crystal  space group  theory  result
PbMgF6  R-3  hybrid DFT (HSE06)  volume of the conventional unit cell (hexagonal axes, Z = 3) 360.6 Å³
NiCo5Sc6  Cmmm  DFT (r2SCAN)  unit-cell volume 373.7 Å³; number of atoms in the cell 24